First-principles data

When C$_{22}$H$_{30}$N$_4$O$_2$ [P-1] is calculated with r²SCAN+rVV10, the cell volume V is 478.5 Å³, the number of atoms in the cell is 58 and the volume per atom is 8.250 Å³.
We ran r²SCAN on La2 Li3 N3 [R-3m] and found that its cell volume V (hexagonal axes) is 316.3 Å³ and its number of formula units Z is 3.
When Cu1 In1 Te2 [I-42d] is calculated with r²SCAN, the cell volume V is 487.2 Å³ and the number of atoms in the cell is 16.
We ran SCAN+rVV10 on Cl1 H1 I1 K1 [Pm] and found that its cell volume V (Z = 1) is 140.4 Å³.
We ran r²SCAN+rVV10 on Cu3 Pd5 Sn3 [Cm] and found that its cell volume V is 337.8 Å³, its number of formula units Z is 2 and its volume per atom is 15.36 Å³.
When ReAsSe [Pmn21] is calculated with r²SCAN+rVV10, the cell volume V (Z = 2) is 106.2 Å³.
When Ti3Mo [Cmmm] is calculated with PET-OMAD-S (machine-learned potential), the cell volume V (Z = 4) is 254.2 Å³ and the volume per atom is 15.89 Å³.
We ran PET-OMAD-S (machine-learned potential) on Ca2 Cd1 O3 [P-3m1] and found that its cell volume V (6 atoms) is 79.71 Å³.
When ordered Sn$_{0.4}$Ge$_{0.2}$Si$_{0.4}$ [R3m] is calculated with GFN1-xTB (tight binding), the cell volume V (hexagonal axes, 30 atoms) is 798.6 Å³.
When AlSc2In3N6 [P3m1] is calculated with r²SCAN+rVV10, the cell volume V is 136.9 Å³ and the number of atoms in the cell is 12.
When Bi1 Cs2 O6 Ta1 [Fm-3m] is calculated with r²SCAN+rVV10, the cell volume V (Z = 4) is 587.6 Å³.
We ran GGA-PBEsol on Al1 Fe4 Ga1 O8 [F-43m] and found that its cell volume V is 571.7 Å³ and its number of formula units Z is 4.
We ran GGA-PBEsol on Mo1 W1 [Imma] and found that its cell volume V is 124.2 Å³ and its number of formula units Z is 4.
We ran r²SCAN on Li1 N1 Se1 Sr2 [P4/mmm] and found that its cell volume V is 108.8 Å³ and its number of formula units Z is 1.
We ran PET-OMat-S (machine-learned potential) on Fe1 Ni2 Ta1 [P4/mmm] and found that its cell volume V (4 atoms) is 49.20 Å³ and its volume per atom is 12.30 Å³.
We ran r²SCAN+U on Mo1 O5 P1 [Cc] and found that its cell volume V is 346.9 Å³, its number of formula units Z is 4 and its volume per atom is 12.39 Å³.
When B1 Cd1 Mn3 [Pm-3m] is calculated with r²SCAN, the cell volume V (Z = 1) is 71.30 Å³.
We ran PET-MAD-S 1.6+D3(BJ) (machine-learned potential) on Al1 Ga4 P5 [I-4] and found that its cell volume V is 399.9 Å³ and its number of formula units Z is 2.
When Ge5 Mo3 Ti3 [Cm] is calculated with PET-OMAD-S (machine-learned potential), the cell volume V is 383.8 Å³ and the number of formula units Z is 2.
We ran GGA-PBEsol on Al2 C4 Hf3 W3 [P3m1] and found that its cell volume V (Z = 1) is 161.1 Å³.
We ran HSEsol on F6 Pb2 Rb1 Tl1 [P4mm] and found that its cell volume V (Z = 1) is 195.4 Å³.
We ran GGA-PBE on Ni1 Pt2 Si4 Ti1 [Pm] and found that its cell volume V (Z = 1) is 118.9 Å³.
When CaVSbO6 [P-31c] is calculated with r²SCAN, the cell volume V (Z = 2) is 227.0 Å³ and the volume per atom is 12.61 Å³.
We ran r²SCAN on CeNi2Cu2Al [Cmmm] and found that its cell volume V (12 atoms) is 178.4 Å³.
We ran r²SCAN on ScNiSi [Pnma] and found that its cell volume V (Z = 4) is 176.6 Å³.
When Cu24 Dy4 Na3 Ni1 O32 [R-3] is calculated with r²SCAN+U, the cell volume V (hexagonal axes, Z = 6) is 4067 Å³.
When Al1 Ir2 Si1 Sr2 [P4mm] is calculated with r²SCAN, the cell volume V (6 atoms) is 142.7 Å³.
We ran r²SCAN on Ir3Pd [Pm-3m] and found that its cell volume V is 57.39 Å³ and its number of formula units Z is 1.
When MnNb [Pm-3m] is calculated with r²SCAN, the cell volume V (Z = 1) is 28.42 Å³ and the volume per atom is 14.21 Å³.
When Hg1 I6 K2 Sn1 [P4/mmm] is calculated with GGA-PBE, the cell volume V is 460.5 Å³ and the number of atoms in the cell is 10.
We ran HSE on Si3C [Imm2] and found that its cell volume V is 237.8 Å³, its number of atoms in the cell is 16 and its volume per atom is 14.86 Å³.
We ran r²SCAN on Ge4 Hf3 Ta4 Ti1 [I4mm] and found that its cell volume V is 430.8 Å³ and its number of formula units Z is 2.